* ClO3ScSr2 (space group P4/nmm), uniaxial [110] strain of +3%: r2SCAN+D3(BJ)-ATM mean electronic relative permittivity 3.557, long-wavelength refractive index (mean over directions) 1.886
* C4CdHgN4S4 (space group I-4): DFT-r2SCAN volume 20.5 Å³/atom
* Rh4Ir2Pd (space group R-3m): DFT-r2SCAN field gradient Vzz (Pd) 2.81 ×10²¹ V/m², field gradient's asymmetry (Pd) 0.00, quadrupole coupling size (Pd) 44.9 MHz, highest NQR line (Pd) 13.5 MHz
* zircon-type scandium vanadate (space group I41/amd), hole carriers: HSE06+SOC Seebeck coefficient at 300 K (doping 1e+18 per cm³) 669 μV/K, Seebeck coefficient at 300 K (doping 1e+19 per cm³) 471 μV/K, Seebeck coefficient at 300 K (doping 1e+20 per cm³) 276 μV/K, Seebeck coefficient at 300 K (doping 1e+21 per cm³) 106 μV/K
* MoPdPt (space group Imm2): DFT-r2SCAN (remark: metallic, and in good metals electrons carry most of the heat) bulk over shear modulus 2.15, longitudinal sound speed 5.44 km/s, transverse sound speed 2.91 km/s, mean sound speed 3.25 km/s, Debye temperature 393 K, minimum lattice thermal conductivity 1.0 W/(m K)
* InSe3TeTl3 (space group Cm): DFT-HSE06 calculated band gap 0.64 eV
* I3Lu3Na2O12Te4 (space group P2/c): DFT-r2SCAN electrons per atom (filled shells, Lu 5d) 1.1, band centre from the valence band top (filled shells, Lu 5d) -4.29 eV, electrons per atom (filled shells, Lu 4f) 14, band centre from the valence band top (filled shells, Lu 4f) -3.45 eV, electrons per atom (filled shells, Te 5s) 1.4, band centre from the valence band top (filled shells, Te 5s) -9.29 eV
* BiSb5Te9 (space group P3m1), constrained to the InSb5Te9 lattice: rVV10 calculated band gap 0.00 eV
* zirconium diphosphide (ZrP2) (space group Pnma), hole carriers: HSE06+SOC Seebeck coefficient at 900 K (doping 1e+18 per cm³) -7 μV/K, Seebeck coefficient at 900 K (doping 1e+19 per cm³) -7 μV/K
* Mg3MnNi2 (space group P4/mmm): DFT-r2SCAN (remark: not the ground state) bulk modulus 71 GPa
* C3Cs3IO9Pb2 (space group C2/m): DFT-r2SCAN field gradient Vzz (I) 10.2 ×10²¹ V/m², field gradient's asymmetry (I) 0.04, quadrupole coupling size (I) 169 MHz, highest NQR line (I) 50.7 MHz
* HgK2NpS4 (space group P2/m): r2SCAN+rVV10 effective density of valence states at 300 K 1.9e+19 per cm³, distance to the next valence band of its spin 0.71 eV, distance to the valence top of the other spin 0.34 eV
* chalcopyrite BeGeP2, T/K = 600: DFT-r2SCAN frequency below which heat is carried in 100 nm grains (50%) 103 cm-1, frequency below which heat is carried in 100 nm grains (90%) 249 cm-1
* CeMg12 (space group I4/mmm): DFT-r2SCAN volume 24.1 Å³/atom
* HfZr3O8 (space group I-42m): DFT-r2SCAN mean phonon frequency (Hf) 144 cm-1, mean phonon frequency (Zr) 214 cm-1, mean phonon frequency (O) 449 cm-1
* NbPdTa6 (space group Cmmm): DFT-r2SCAN resistivity times mean free path along worst axis 14.2 ×10⁻¹⁶ Ω m²